Calculated properties

K3WCl2F6 (P-3m1) by r2SCAN+U -> unit cell volume (Z = 1) 240.2 Å³
Pb4SnTe5 (I4/mmm) by MACE-MPA-0 (machine-learned potential) -> unit cell volume 697.8 Å³, number of formula units Z 2
Hg2Cd5Zn2Te3Se6 (I-4m2) by r2SCAN+rVV10 -> unit cell volume 1041 Å³, number of formula units Z 2
Li2Ag4ZnGa (P4/mmm) by DFT (PBEsol) -> unit cell volume 120.5 Å³, number of formula units Z 1
Y2Ag (Pnma) by r2SCAN meta-GGA -> unit cell volume (12 atoms) 325.7 Å³, volume per atom 27.14 Å³
AgAlSiS4 (I-4) by r2SCAN meta-GGA -> unit cell volume 308.6 Å³, number of formula units Z 2, volume per atom 22.04 Å³
SrPrVO4 (I4mm) by HSE06 hybrid DFT -> unit cell volume 186.1 Å³, number of atoms in the cell 14
GaBNP (R3m) by DFT (PBE) -> unit cell volume (hexagonal axes) 144.4 Å³, number of atoms in the cell 12
SiSe2 (P21/c) by r2SCAN+D4 -> unit cell volume (Z = 8) 658.8 Å³, volume per atom 27.45 Å³
Sc2RuCo (Fm-3m) by r2SCAN meta-GGA -> unit cell volume 249.8 Å³, number of formula units Z 4, volume per atom 15.62 Å³
beta-quartz GeO2 (P6_222) by MACE-MPA-0 (machine-learned potential) -> unit cell volume (Z = 3) 150.9 Å³
Ca2Rh2Fe2AsP3 (C2) by r2SCAN meta-GGA -> unit cell volume (20 atoms) 311.9 Å³
BaBiS2F (P4/nmm) by DFT-LDA -> unit cell volume 237.0 Å³, number of formula units Z 2
LaCe2SnO (P4/mmm) by r2SCAN meta-GGA (remark: doubtful) -> unit cell volume (Z = 1) 124.1 Å³
B2 PdCu by r2SCAN meta-GGA -> unit cell volume 26.46 Å³, number of formula units Z 1, volume per atom 13.23 Å³
InGaAl2P4 (Pm) by GFN1-xTB (tight binding) -> unit cell volume 181.8 Å³, number of atoms in the cell 8, volume per atom 22.73 Å³